Calculated properties

formula & symmetry & case & theory & remark & result \\
\hline
HfSr$_2$GeO$_6$ & No. 87 & Ru at an interstitial site (Ru$_{\mathrm{i}}$) & r2SCAN, against HSE06's band edges & - & donor level below the CBM 3.22 eV; distance of the deepest charge transition level from the closer band edge 3.17 eV \\
MgHfTiO5 & Cmc21 & +2.4% biaxial strain in the (001) plane, other dimensions held & GGA-PBEsol & doubtful & electron band mass 2.84 m0 \\
perovskite calcium zirconium sulfide & - & interstitial Zr (Zr$_{\mathrm{i}}$) & r2SCAN with HSE06 band edges & further charges may be stable & number of unpaired electrons in the +4 charge state 0.00; number of unpaired electrons in the +3 charge state 1; number of unpaired electrons in the +1 charge state 1 \\
CmSeCl & No. 62 & - & r²SCAN & - & M$_{tot}$ 0.00 μB per formula unit \\
Ba$_5$Al$_6$ intermetallic & No. 187 & - & r²SCAN & metallic, and in good metals electrons carry most of the heat & Pugh's ductility index (B/G) 1.61; compressional wave velocity 3.65 km s⁻¹; shear sound velocity 2.13 km s⁻¹; v$_m$ 2.36 km s⁻¹; characteristic Debye temperature Θ 220 K; minimum lattice thermal conductivity 0.43 W m⁻¹ K⁻¹ \\
SrMoO$_4$ (strontium molybdate) & No. 14 & F replacing O (F$_{\mathrm{O}}$), at (0.34, 0.6, 0.01), Wyckoff 4e, for the growth condition that minimizes the defect's E$_f$ & r2SCAN with HSE06 band edges & further charges may be stable & formation energy for E$_F$ in the middle of the band gap 0.34 eV \\
Bi5Sb3 & Cm & - & r2SCAN+rVV10 & - & density of states at the Fermi energy 0.037 per eV per atom \\
lanthanum zirconium arsenide (LaZrAs) & No. 139 & - & r²SCAN & - & net magnetic moment μ 0.0 μ_B/atom \\